Computed values

With SevenNet-0 (machine-learned potential), we obtain for monoclinic Sr2ZnTeO6 (C2/m, monoclinic) a volume of the conventional unit cell (20 atoms) of 261.2 Å³.

With r²SCAN, we obtain for orthorhombic K4Br3Cl (Imm2, orthorhombic) a volume of the conventional unit cell (16 atoms) of 692.3 Å³.

With PET-OMat-S (machine-learned potential), we obtain for tetragonal TiCu2Ga5 (I4/mmm, tetragonal) a volume of the conventional unit cell of 237.5 Å³ and a number of atoms in the cell of 16.

With r2SCAN+D4, we obtain for tetragonal Si2H2S3 (P-421c, tetragonal) a volume of the conventional unit cell of 519.1 Å³ and a number of formula units Z of 4.